Calculated properties

γ-Ca2SiO4 (Pnma, No. 62) by diffusion Monte Carlo on cohesion (with LDA's fixed nodes, against r²SCAN) -> DMC correction to E_coh -0.06 eV atom⁻¹
CaSeO3 (R3c) by diffusion Monte Carlo on cohesion (with LDA's fixed nodes, against r²SCAN) -> DMC correction to E_coh -0.10 eV atom⁻¹